Compound; Symmetry; Theory; Result
NaLiNb2O6; R3; r²SCAN; "unit-cell volume (hexagonal axes) 342.3 Å³; number of formula units Z 3"
InAlPBi; P-4m2; r²SCAN; "unit-cell volume (8 atoms) 228.1 Å³; volume per atom 28.51 Å³"
Fe12N5; P-31m; r²SCAN; unit cell volume (34 atoms) 347.8 Å³
C10H8I2N2Pt; C2/c; r2SCAN+D3(BJ); unit cell volume (Z = 4) 1177 Å³
BaSnPb2O6; P4/mmm; GGA-PBEsol; "unit cell volume (Z = 1) 154.4 Å³; volume per atom 15.44 Å³"
Cd2PCl2; C2/m; WC; cell volume (20 atoms) 475.9 Å³
UTiSe4; P2/m; r2SCAN+rVV10; volume of the conventional unit cell (Z = 1) 157.1 Å³
IrAgCuGa; F-43m; MS0; "conventional cell volume 220.5 Å³; number of formula units Z 4; volume per atom 13.78 Å³"
AuRhO2; P63/mmc; DFT-LDA; conventional cell volume (8 atoms) 97.56 Å³
GaAlAsSb; P3m1; DFT-LDA; "unit cell volume 100.1 Å³; number of formula units Z 1"
VTcCl6; C2; r2SCAN+rVV10; unit cell volume (Z = 2) 354.7 Å³
MgCd4ZnTe6; P3m1; PET-MAD-S 1.6 (machine-learned potential); "unit cell volume (12 atoms) 405.9 Å³; volume per atom 33.82 Å³"